Computed values

CuNi9Zr2 (space group P4/mmm) / r2SCAN meta-GGA / saturation magnetization 0.14 T / electron spin polarisation at εF -50 %
CoHf2B2 (space group Cmmm) / r2SCAN meta-GGA / saturation magnetization 0.23 T / electron spin polarisation at εF 50 %
Co2TaSc (space group P4/mmm) / r2SCAN meta-GGA / saturation magnetization 0.39 T / electron spin polarisation at εF 75 %
NpAlBa2S6 (space group Fm-3m) / r2SCAN meta-GGA / saturation magnetization 0.095 T / electron spin polarisation at εF 100 %
Ni2Ba2Sb2N (space group C2/m) / r2SCAN meta-GGA / saturation magnetization 0.025 T / electron spin polarisation at εF 25 %
Cs3IrF7 (space group P4/mbm) / r2SCAN meta-GGA / saturation magnetization 0.052 T
Co21Cr2B6 (space group Fm-3m) / r2SCAN meta-GGA / saturation magnetization 0.98 T / electron spin polarisation at εF -55 %
VNp2Tl3S6 (space group C2/m) / r2SCAN meta-GGA / saturation magnetization 0.38 T / electron spin polarisation at εF 100 %
eta-Fe2Ti4O / r2SCAN meta-GGA / saturation magnetization 0.18 T / electron spin polarisation at εF -6 %
NpIn2LiBr6 (space group P21/c) / r2SCAN+U / saturation magnetization 0.14 T
Pu2Li3Br8 (space group P-1) / r2SCAN+rVV10 / saturation magnetization 0.35 T
Co3Ti3Te2O16 (space group Cm) / r2SCAN+U / saturation magnetization 0.13 T
EuTl2P4O12 (space group I-4) / r2SCAN meta-GGA / saturation magnetization 0.28 T
Sn2PuCsBr8 (space group P-1) / r2SCAN+rVV10 / saturation magnetization 0.13 T
Eu2TiF8 (space group C2/m) / r2SCAN meta-GGA / saturation magnetization 1.01 T / electron spin polarisation at εF 100 %
ordered ScMg0.8Zn0.2 (space group P4/mmm) / r2SCAN meta-GGA / saturation magnetization 0.017 T / electron spin polarisation at εF 8 %
Zn5La4Ca (space group P4/mmm) / r2SCAN meta-GGA / saturation magnetization 0.002 T / electron spin polarisation at εF 0.0 %
C12H12CoN10O2 (space group Aea2) / r2SCAN+rVV10 / saturation magnetization 0.096 T
IrNiCo2 (space group P2/m) / r2SCAN meta-GGA / saturation magnetization 1.24 T / electron spin polarisation at εF -51 %
RbTl2PuBr6 (space group P21/c) / r2SCAN+U / saturation magnetization 0.15 T
Ni2Ba2Ge (space group R-3m) / r2SCAN+rVV10 / saturation magnetization 0.085 T / electron spin polarisation at εF 13 %
AmSO5H (space group P21/c) / r2SCAN meta-GGA / saturation magnetization 0.76 T
Al4Gd2Sr6O15 (space group C2) / r2SCAN meta-GGA / saturation magnetization 0.41 T
GaZn2Sr2 (space group C2/m) / r2SCAN meta-GGA / saturation magnetization 0.018 T / electron spin polarisation at εF 5 %